Calculated properties

When monoclinic lithium selenide (LiSe₂) (P2₁/c) is calculated with HSE06, the conventional cell volume (Z = 4) is 292.6 Å³.
We ran revPBE on C15 CaPd2 (Fd-3m) and found that its conventional cell volume is 476.5 Å³ and its number of formula units Z is 8.
We ran PET-MAD-S 1.6 (machine-learned potential) on tetragonal KBrF₄ (I4/mcm) and found that its conventional cell volume (24 atoms) is 419.3 Å³.
We ran r²SCAN on CN (P63/mmc) and found that its conventional cell volume is 280.3 Å³, its number of atoms in the cell is 24 and its volume per atom is 11.68 Å³.
When tetragonal AgH₄WNTe₄ (I-4) is calculated with MACE-MPA-0+D3(BJ) (machine-learned potential), the conventional cell volume is 449.4 Å³ and the number of atoms in the cell is 22.
We ran PBEsol on PbSiO3 (Pm-3m) and found that its conventional cell volume is 51.13 Å³ and its number of atoms in the cell is 5.
When infinite-layer YNiO2 (P4/mmm) is calculated with mBEEF (remark: doubtful), the conventional cell volume is 46.83 Å³, the number of atoms in the cell is 4 and the volume per atom is 11.71 Å³.
When orthorhombic GeSi₃O₈ (Cmmm) is calculated with SevenNet-l3i5 (machine-learned potential), the conventional cell volume is 201.4 Å³ and the number of formula units Z is 2.
When rhombohedral cadmium aluminum oxide (CdAl₂O₄) (R-3m) is calculated with r²SCAN, the conventional cell volume (hexagonal axes) is 230.6 Å³ and the number of formula units Z is 3.
We ran HSE06 on Li3AlH6 (R-3) and found that its conventional cell volume (hexagonal axes, Z = 6) is 517.8 Å³.
We ran PET-OMat-S (machine-learned potential) on rhombohedral Al₂AsP (R3m) and found that its conventional cell volume (hexagonal axes) is 265.9 Å³ and its number of formula units Z is 3.
When SrCuSn (P63/mmc) is calculated with PET-MAD-S 1.6 (machine-learned potential), the conventional cell volume is 162.6 Å³ and the number of formula units Z is 2.